Crystal & Space group & Theory & Cell volume [Å³] & Number of formula units Z \\
\hline
Mg$_{2}$Al$_{6}$N & Fm-3m & PET-MAD-S 1.6 (machine-learned potential) & 572.3 & 4 \\